Calculated properties

Compound	Space group	Method	Result
nickel tungsten oxide (NiWO4)	#14	r²SCAN+U	net magnetic moment 0.00 μB per formula unit
orthorhombic BaSiO3	-	r²SCAN0	total spin moment 0.00 μB/formula unit